HfW2TiSi4 (Pm)
functional: GGA-PBEsol
volume of the unit cell (16 atoms): 237.0 Å³

monoclinic Sr2MnN2O8 (C2/m, No. 12)
functional: MACE-MPA-0 (machine-learned potential)
volume of the unit cell: 372.7 Å³
number of formula units Z: 2

tetragonal Hg5SeTe4 (I-4, No. 82)
functional: GGA-PBEsol
volume of the unit cell: 665.5 Å³
number of formula units Z: 2

hexagonal YNi2Ga (P63/mmc, No. 194)
functional: r2SCAN meta-GGA
volume of the unit cell (Z = 2): 130.5 Å³

trigonal Hf3NbGa2N2 (P3m1, No. 156)
functional: HISS
volume of the unit cell (Z = 1): 119.3 Å³

CuNbAl2 (P4/mmm)
functional: GGA-PBEsol
volume of the unit cell (Z = 1): 58.37 Å³

orthorhombic Ga2AlP3 (Imm2, No. 44)
functional: PET-OMAD-S (machine-learned potential)
volume of the unit cell: 242.7 Å³
number of formula units Z: 2
volume per atom: 20.23 Å³

orthorhombic Bi4Se3O4 (Amm2, No. 38)
functional: SevenNet-0 (machine-learned potential)
volume of the unit cell (Z = 2): 446.4 Å³

monoclinic InB2AsBi2 (Cm, No. 8)
functional: GGA-PBE
volume of the unit cell (Z = 2): 273.9 Å³

cubic BaSi2
functional: SOGGA
volume of the unit cell: 291.4 Å³
number of atoms in the cell: 12

monoclinic Rb5TlC2O6F2 (Pm, No. 6)
functional: SevenNet-l3i5 (machine-learned potential)
volume of the unit cell (Z = 1): 321.2 Å³

orthorhombic RhNiAg4 (Pmmm, No. 47)
functional: GGA-PBEsol
volume of the unit cell: 90.34 Å³
number of formula units Z: 1